C14H26CuO20S2 (#2) by r²SCAN+rVV10 -> density of states effective mass for electrons 14 m0, effective conduction band density of states (300 K) 1.4e+21 per cm³, CB1–CB2 separation within the CBM spin channel 1.64 eV, energy of the opposite-spin conduction band minimum above the CBM 1.64 eV, m_h* 15 m0, density of states effective mass of holes 13 m0